1. Cu3VTe3Se [R3m]: r2SCAN (remark: the magnetic order is undecided) site magnetic moment (max.) 0.33 μ_B, saturation magnetic polarisation Js 0.00 T, spin polarization ratio at the Fermi energy (absolute value) 51 %, energy gain of the FM state over the most stable alternative spin configuration 1 meV per magnetic atom
2. Cmc21 SrBi2Ta2O9(100) on P-31m PbSb2O6(10-12): r²SCAN+rVV10 shortest nearest-neighbor distance across the interface 2.03 Å
3. LaPdZnGe2 [I-4m2]: r2SCAN bulk modulus B0 101 GPa
4. ordered BaZnGe0.5Si0.5 [P4mm]: r2SCAN real part of the dielectric function at 633 nm 16, imaginary part of the dielectric function at 633 nm 24